Calculated properties

Formula, Symmetry, Method, Result
NbBO4, I41/amd, "PBEsol, quasi-harmonic to first order", orientationally averaged linear TEC α at T = 300 K (GGA-PBEsol) 3.3 ×10⁻⁶ K⁻¹; DFT-PBEsol average linear TEC in the range 300–1000 K 4.9 ×10⁻⁶ K⁻¹; thermodynamic Gruneisen parameter γth from PBEsol at T = 300 K 0.92; thermal pressure coefficient αK_T at 300 K (PBEsol) 2.60 MPa/K; αa at 300 K (PBEsol) 3.5 ×10⁻⁶ K⁻¹; b-axis coefficient of thermal expansion αb at 300 K calculated with PBEsol 3.5 ×10⁻⁶ K⁻¹
NiRh2Se2, "Ibam, orthorhombic", r2SCAN, "number of 3d electrons per nickel atom in filled states 8.9; nickel 3d band centre (filled states only, Fermi level at zero) -2.09 eV; number of 4d electrons per rhodium atom in filled states 8.3; rhodium 4d band centre (filled states only, Fermi level at zero) -2.47 eV; number of 4p electrons per selenium atom in filled states 4.2; selenium 4p band centre (filled states only, Fermi level at zero) -5.47 eV"
Na3OPS3, "Cmc2_1, orthorhombic", r2SCAN, stiffness matrix element C44 12.6 GPa; stiffness matrix element C55 16.3 GPa; stiffness matrix element C66 8.6 GPa
CuLaSSrTe2, "Cmcm, orthorhombic", HSE06 + SOC, undoped a-axis Seebeck coefficient at 600 K 25 μV K⁻¹; undoped a-axis Seebeck coefficient at 900 K -26 μV K⁻¹; undoped b-axis Seebeck coefficient at 900 K -1 μV K⁻¹; intrinsic c-axis thermopower at 600 K -374 μV K⁻¹; intrinsic c-axis thermopower at 900 K -388 μV K⁻¹